Calculated properties

r2SCAN run on hexagonal Ti2CSe [P63/mmc] finished: E_above_hull = 0.0 meV atom⁻¹, atomisation energy per atom = 6.10 eV/atom, N(EF) = 0.28 per eV per atom, band value of the electronic specific heat coefficient = 2.60 mJ/(mol K²), calculated density = 5.78 g/cm^3
PBEsol+DMFT run on trigonal strontium rhodium oxide (SrRh2O6) [P-31m], (11-20) slab, 10.4 Å thick layer finished: electronic specific-heat coefficient γ = 32.805 mJ/(mol K²)
PBEsol+DMFT run on orthorhombic iron gallium boride (Fe2GaB2) [Cmmm] finished: electronic specific-heat coefficient γ = 28.670 mJ/(mol K²)
r2SCAN run on SrPd4P2 [P42/mnm] finished: E_above_hull = 47 meV atom⁻¹, atomisation energy per atom = 4.33 eV/atom, N(EF) = 0.51 per eV per atom, band value of the electronic specific heat coefficient = 8.33 mJ/(mol K²), calculated density = 8.14 g/cm^3
r2SCAN run on tetragonal intermetallic La5CoIn [P4/mmm] finished: E_above_hull = 64 meV atom⁻¹, atomisation energy per atom = 4.02 eV/atom, N(EF) = 1.18 per eV per atom, band value of the electronic specific heat coefficient = 19.46 mJ/(mol K²), calculated density = 6.77 g/cm^3
r2SCAN run on tetragonal Ga2IrNiCo2Mn2 [P-4m2] finished: E_above_hull = 9 meV atom⁻¹, atomisation energy per atom = 4.55 eV/atom, N(EF) = 0.31 per eV per atom, band value of the electronic specific heat coefficient = 5.92 mJ/(mol K²), calculated density = 10.39 g/cm^3, ΔHf (incl. SOC) = -0.376 eV/atom
r2SCAN+rVV10 run on tetragonal La7GeBi2N2 [I4/mmm] finished: E_above_hull = 30 meV atom⁻¹, atomisation energy per atom = 5.20 eV/atom, N(EF) = 0.75 per eV per atom, band value of the electronic specific heat coefficient = 21.4 mJ/(mol K²), calculated density = 7.42 g/cm^3, ΔHf (incl. SOC) = -1.165 eV/atom
r2SCAN run on trigonal intermetallic Hf2Rh3Al [P-3m1] finished: E_above_hull = 52 meV atom⁻¹, atomisation energy per atom = 6.43 eV/atom, N(EF) = 0.53 per eV per atom, band value of the electronic specific heat coefficient = 7.50 mJ/(mol K²), calculated density = 11.96 g/cm^3, ΔHf (incl. SOC) = -0.997 eV/atom
PBEsol+DMFT run on rhombohedral intermetallic IrRh [R-3m] finished: electronic specific-heat coefficient γ = 6.168 mJ/(mol K²)
r2SCAN run on rhombohedral calcium nickel platinum carbide (Ca3Ni6PtC2) [R-3m] finished: E_above_hull = 0.0 meV atom⁻¹, atomisation energy per atom = 4.90 eV/atom, N(EF) = 0.28 per eV per atom, band value of the electronic specific heat coefficient = 7.9 mJ/(mol K²), calculated density = 7.14 g/cm^3, ΔHf (incl. SOC) = -0.304 eV/atom
r2SCAN run on monoclinic intermetallic NbCuGa [P21/m] finished: E_above_hull = 101 meV atom⁻¹, atomisation energy per atom = 4.61 eV/atom, N(EF) = 0.40 per eV per atom, band value of the electronic specific heat coefficient = 2.82 mJ/(mol K²), calculated density = 8.41 g/cm^3
r2SCAN+rVV10 run on monoclinic C10H10Br4MnN2 [C2/c] finished: constant-volume heat capacity (Cv, 50 K) = 105 J/(mol K), constant-volume heat capacity (Cv, 100 K) = 170 J/(mol K), constant-volume heat capacity (Cv, 200 K) = 235 J/(mol K), constant-volume heat capacity (Cv, 298 K) = 294 J/(mol K), constant-volume heat capacity (Cv, 600 K) = 443 J/(mol K), constant-volume heat capacity (Cv, 1000 K) = 540 J/(mol K)